DFT results

At the r2SCAN level, Li3Cu2Ge2 (space group R-3m) shows a spectral reflectance R(λ) at 450 nm of 37 %, a spectral reflectance R(λ) at 550 nm of 43 %, a spectral reflectance R(λ) at 633 nm of 64 % and a spectral reflectance R(λ) at 650 nm of 66 %.

According to rev-vdW-DF2, the Fe_Os defect in osmium tetrabromide (space group Cmmm) (site fraction 1/6) has an energy of substitution of -1.3 eV.